Computed values

## ZnCo<sub>3</sub>Sc<sub>4</sub> (P4/mmm, no. 123)
r2SCAN results
field gradient Vzz (Sc): 0.36 ×10²¹ V/m²
field gradient's asymmetry (Sc): 0.67
quadrupole coupling size (Sc): 1.92 MHz
highest NQR line (Sc): 0.392 MHz
field gradient Vzz (Zn): -0.05 ×10²¹ V/m²
field gradient's asymmetry (Zn): 0.00

## Ac3N6PaSr2 (C2/m)
r2SCAN results
field gradient Vzz (Sr): 3.92 ×10²¹ V/m²
field gradient's asymmetry (Sr): 0.02
quadrupole coupling size (Sr): 28.9 MHz
highest NQR line (Sr): 4.82 MHz
field gradient Vzz (Pa): -21.4 ×10²¹ V/m²
field gradient's asymmetry (Pa): 0.94

## Sr3RhPd (P21/c)
r2SCAN results
field gradient Vzz (Rh): 2.70 ×10²¹ V/m²
field gradient's asymmetry (Rh): 0.81
field gradient Vzz (Pd): -6.44 ×10²¹ V/m²
field gradient's asymmetry (Pd): 0.16
quadrupole coupling size (Pd): 103 MHz
highest NQR line (Pd): 30.7 MHz

## PdZr<sub>2</sub>As<sub>2</sub> (P6<sub>3</sub>/mmc, no. 194)
r2SCAN results
field gradient Vzz (Zr): -1.13 ×10²¹ V/m²
field gradient's asymmetry (Zr): 0.00
quadrupole coupling size (Zr): 4.82 MHz
highest NQR line (Zr): 1.45 MHz

## CsLa(SeO3)2 (C2/c)
r2SCAN results
field gradient Vzz (Cs): -8.94 ×10²¹ V/m²
field gradient's asymmetry (Cs): 0.25
quadrupole coupling size (Cs): 0.741 MHz
highest NQR line (Cs): 0.158 MHz
field gradient Vzz (La): -8.56 ×10²¹ V/m²
field gradient's asymmetry (La): 0.87

## TiGeTe<sub>6</sub> (C2/m, no. 12)
r2SCAN+rVV10 results
field gradient Vzz (Ti): -3.97 ×10²¹ V/m²
field gradient's asymmetry (Ti): 0.05
quadrupole coupling size (Ti): 23.7 MHz
highest NQR line (Ti): 5.08 MHz
field gradient Vzz (Ge): -11.1 ×10²¹ V/m²
field gradient's asymmetry (Ge): 0.12

## Ir<sub>2</sub>Ni<sub>6</sub>Si (C2/m, no. 12)
r2SCAN results
field gradient Vzz (Si): 3.42 ×10²¹ V/m²
field gradient's asymmetry (Si): 0.08

## InZnNbMg (Pmmm, no. 47)
r2SCAN results
field gradient Vzz (In): 15.2 ×10²¹ V/m²
field gradient's asymmetry (In): 0.41
quadrupole coupling size (In): 284 MHz
highest NQR line (In): 46.8 MHz

## PdLaCa<sub>2</sub>Ba (P4/mmm, no. 123)
r2SCAN results
field gradient Vzz (Ba): 1.61 ×10²¹ V/m²
field gradient's asymmetry (Ba): 0.00
quadrupole coupling size (Ba): 9.18 MHz
highest NQR line (Ba): 4.59 MHz
field gradient Vzz (Ca): -4.96 ×10²¹ V/m²
field gradient's asymmetry (Ca): 0.12

## CuHf<sub>2</sub>Si<sub>2</sub> (C2/m, no. 12)
r2SCAN results
field gradient Vzz (Cu): -2.10 ×10²¹ V/m²
field gradient's asymmetry (Cu): 0.78
quadrupole coupling size (Cu): 11.2 MHz
highest NQR line (Cu): 6.12 MHz

## OsCs<sub>2</sub>O<sub>2</sub>Cl<sub>4</sub> (I4/mmm, no. 139)
r2SCAN+rVV10 results
field gradient Vzz (Cs): -5.48 ×10²¹ V/m²
field gradient's asymmetry (Cs): 0.00
quadrupole coupling size (Cs): 0.454 MHz
highest NQR line (Cs): 0.097 MHz
field gradient Vzz (O): -8.73 ×10²¹ V/m²
field gradient's asymmetry (O): 0.00

## Sr2CoReO6 (R-3)
r2SCAN+U results
field gradient Vzz (Sr): 1.43 ×10²¹ V/m²
field gradient's asymmetry (Sr): 0.03
quadrupole coupling size (Sr): 10.6 MHz
highest NQR line (Sr): 1.76 MHz
field gradient Vzz (Co): 9.89 ×10²¹ V/m²
field gradient's asymmetry (Co): 0.00

## PdCoNi<sub>2</sub>Te<sub>6</sub> (R3, no. 146)
r2SCAN results
field gradient Vzz (Co): 0.24 ×10²¹ V/m²
field gradient's asymmetry (Co): 0.00
quadrupole coupling size (Co): 2.43 MHz
highest NQR line (Co): 0.520 MHz
field gradient Vzz (Pd): 0.55 ×10²¹ V/m²
field gradient's asymmetry (Pd): 0.00

## TbMo2SbO9 (C2/c)
r2SCAN results
field gradient Vzz (Sb): -39.9 ×10²¹ V/m²
field gradient's asymmetry (Sb): 0.05
quadrupole coupling size (Sb): 524 MHz
highest NQR line (Sb): 157 MHz

## RuCs<sub>3</sub>F<sub>7</sub> (P4/mbm, no. 127)
r2SCAN results
field gradient Vzz (Ru): 25.6 ×10²¹ V/m²
field gradient's asymmetry (Ru): 0.05
quadrupole coupling size (Ru): 285 MHz
highest NQR line (Ru): 85.5 MHz

## GaCu<sub>2</sub>Sr<sub>2</sub> (C2/c, no. 15)
r2SCAN results
field gradient Vzz (Sr): 3.57 ×10²¹ V/m²
field gradient's asymmetry (Sr): 0.80
quadrupole coupling size (Sr): 26.3 MHz
highest NQR line (Sr): 4.15 MHz
field gradient Vzz (Cu): 5.64 ×10²¹ V/m²
field gradient's asymmetry (Cu): 0.24

## CaFe<sub>2</sub>P<sub>2</sub>O<sub>9</sub>H (Pbam, no. 55)
r2SCAN+U results
field gradient Vzz (Ca): 1.49 ×10²¹ V/m²
field gradient's asymmetry (Ca): 0.02
quadrupole coupling size (Ca): 1.47 MHz
highest NQR line (Ca): 0.316 MHz
field gradient Vzz (H): 3.50 ×10²¹ V/m²
field gradient's asymmetry (H): 0.06

## Al<sub>12</sub>CoMn (Amm2, no. 38)
r2SCAN results
field gradient Vzz (Mn): -1.41 ×10²¹ V/m²
field gradient's asymmetry (Mn): 0.77
quadrupole coupling size (Mn): 11.2 MHz
highest NQR line (Mn): 3.09 MHz
field gradient Vzz (Co): 1.53 ×10²¹ V/m²
field gradient's asymmetry (Co): 0.91

## ScLu<sub>3</sub>O<sub>6</sub> (R-3, no. 148)
r2SCAN results
field gradient Vzz (Lu): -16.7 ×10²¹ V/m²
field gradient's asymmetry (Lu): 0.47
quadrupole coupling size (Lu): 1411 MHz
highest NQR line (Lu): 295 MHz

## AlGaRaO<sub>4</sub> (P321, no. 150)
r2SCAN results
field gradient Vzz (Ra): -28.8 ×10²¹ V/m²
field gradient's asymmetry (Ra): 0.00
field gradient Vzz (Ga): 1.82 ×10²¹ V/m²
field gradient's asymmetry (Ga): 0.00
quadrupole coupling size (Ga): 7.52 MHz
highest NQR line (Ga): 3.76 MHz

## BaAu9Zn3 (C2/m)
r2SCAN results
field gradient Vzz (Ba): 0.73 ×10²¹ V/m²
field gradient's asymmetry (Ba): 0.76
quadrupole coupling size (Ba): 4.19 MHz
highest NQR line (Ba): 2.29 MHz

## AgIrNa<sub>2</sub>H<sub>6</sub> (P-3m1, no. 164)
r2SCAN results
field gradient Vzz (H): 1.13 ×10²¹ V/m²
field gradient's asymmetry (H): 0.08
quadrupole coupling size (H): 0.078 MHz
highest NQR line (H): 0.060 MHz

## Zr5Co2Rh (I4/mcm)
r2SCAN results
field gradient Vzz (Co): 4.90 ×10²¹ V/m²
field gradient's asymmetry (Co): 0.03
quadrupole coupling size (Co): 49.8 MHz
highest NQR line (Co): 10.7 MHz
field gradient Vzz (Rh): -2.92 ×10²¹ V/m²
field gradient's asymmetry (Rh): 0.00

## Sc<sub>3</sub>SiC<sub>3</sub> (Cmcm, no. 63)
r2SCAN results
field gradient Vzz (Si): -4.07 ×10²¹ V/m²
field gradient's asymmetry (Si): 0.90